Calculated properties

Compound; Space group; Functional; Result
NbGe2; I4/mmm; r2SCAN; "DOS near E_F (about ±0.2 eV) 0.293 states/eV per atom; mean Fermi velocity ⟨v_F⟩ 7.385 10⁵ m/s; Drude ħω_p (rms average over x, y and z) 5.431 eV; Drude ħω_p (ab-plane component) 5.816 eV; c-axis Drude plasma frequency 4.565 eV; ρ_0λ averaged over transport directions 13.96 10⁻¹⁶ Ω m²"
TaHf3C4; Pm-3m; LDA; DOS near E_F (about ±0.2 eV) 0.197 states/eV per atom